Calculated properties

## HfGeO₄ (C2/m, #12)
G0W0+BSE results
exciton binding energy (lowest direct state): 0.603 eV
lowest optically allowed excitonic transition energy: 5.967 eV
589 nm reflectivity: 10.05 %
n at 589 nm: 1.928

## wolframite-type ScTaO4 (P2/c), -2% uniaxial strain along [010]
G0W0+BSE results
exciton binding energy (lowest direct state): 0.669 eV
BSE refractive index at 589 nm: 2.205

## La₂TaNbO₈ (C2, #5), +1.6% equibiaxial strain in (100)
G0W0+BSE results
remark: doubtful
exciton binding energy (lowest direct state): 0.973 eV
lowest optically allowed excitonic transition energy: 5.631 eV
BSE refractive index at 589 nm: 2.110

## HfW2O8 (P-3m1), +2% biaxial strain in the (0001) plane, other dimensions held
HSE06+BSE results
exciton binding energy (lowest direct state): 1.421 eV
lowest optically allowed excitonic transition energy: 3.860 eV
BSE refractive index at 589 nm: 2.011

## CIN (Pmmn, #59)
HSE06+BSE results
exciton binding energy (lowest direct state): 1.388 eV
BSE refractive index at 589 nm: 2.017

## NaSr₂TlCl₆ (R3, #146)
HSE06+BSE results
exciton binding energy (lowest direct state): 1.027 eV
lowest optically allowed excitonic transition energy: 4.384 eV
BSE refractive index at 589 nm: 1.879

## BaMg₃C₄N₈ (R-3m, #166)
G0W0+BSE results
exciton binding energy (lowest direct state): 1.005 eV
BSE refractive index at 589 nm: 1.914

## KSc₂NbO₆ (R3, #146)
HSE06+BSE results
exciton binding energy (lowest direct state): 0.902 eV
lowest optically allowed excitonic transition energy: 4.285 eV
BSE refractive index at 589 nm: 2.200

## H₅NCl₂ (Imm2, #44)
HSE06+BSE results
exciton binding energy (lowest direct state): 1.190 eV
lowest optically allowed excitonic transition energy: 5.679 eV
BSE refractive index at 589 nm: 1.686

## CsNa₂H₃ (Immm, #71)
HSE06+BSE results
exciton binding energy (lowest direct state): 0.662 eV
lowest optically allowed excitonic transition energy: 3.679 eV
BSE refractive index at 589 nm: 2.069

## COS (R3m, #160)
HSE06+BSE results
exciton binding energy (lowest direct state): 4.377 eV
lowest optically allowed excitonic transition energy: 4.865 eV

## CaO, -3.6% equibiaxial strain in (110)
HSE06+BSE results
exciton binding energy (lowest direct state): 0.440 eV
lowest optically allowed excitonic transition energy: 5.040 eV
BSE refractive index at 589 nm: 2.011
experimental value: unstrained CaO (lime, cubic, Fm-3m): refractive index 1.837 (at 589 nm)